[r²SCAN] MnNiAu (space group Cmcm): shear modulus = 61.1 GPa, Young's modulus = 161 GPa, Poisson ratio = 0.32, density = 12.2 g/cm³, hydrostatic bulk modulus = 147 GPa, universal anisotropy index = 0.56
[r²SCAN] cubic Dy2Ti2O7 (space group Fd-3m) (remark: 4f levels left out): energy above hull = 14 meV/atom, density = 6.90 g/cm³; vs measured: density 6870 kg/m³
[r²SCAN] HfVS3 (space group C2/m): largest atomic moment = 2.25 μB, magnetisation = 0.00 T, lead of parallel spins over the best other order = -137 meV per magnetic atom
[BEEF-vdW] V6W5Mo (space group Immm), (001) surface, 12.9 Å film: work function = 4.95 eV
[r²SCAN] K2OsO2(OH)4 (space group I4/mmm): mean Bader charge (K) = 0.86 e, mean Bader charge (Os) = 2.71 e, mean Bader charge (O) = -1.16 e, mean Bader charge (H) = 0.63 e
[DD-r2SCANH with spin-orbit coupling] rhombohedral Mg2SeS (space group R3m): excess of the least direct gap over the band gap by DD-r2SCANH = 0.00 eV
[r2SCAN+rVV10] triclinic In5SnSb3Te (space group P1), (1-11) surface plane, 3 In (out of 5 In) termination above SnSb3Te: work function = 4.47 eV
[revTPSS] tetragonal NaBH4 (space group P42/nmc) (remark: in the model cell's axes, which needn't be the real crystal's): elastic constant C11 = 39.3 GPa, elastic constant C12 = 5.7 GPa, elastic constant C13 = 9.9 GPa, elastic constant C33 = 43.8 GPa, elastic constant C44 = 8.4 GPa, elastic constant C66 = 7.3 GPa
[r2SCAN+U] trigonal AcAlNpO6 (space group P312): mean Bader charge (Al) = 2.59 e, mean Bader charge (Ac) = 2.41 e, mean Bader charge (Np) = 2.81 e, mean Bader charge (O) = -1.30 e
[r²SCAN] Na3U3NpN8 (space group R-3m): hole mass (in the ab plane) = 8.4 m_e, hole mass (along c) = 18 m_e
[HSE] monoclinic Rb2LiLaBr6 (space group P21/c): calculated band gap = 5.65 eV
[r²SCAN] orthorhombic Sr2Pt4Ga3Bi (space group C222): density of states within about 0.4 eV of the Fermi level = 0.416 states/eV per atom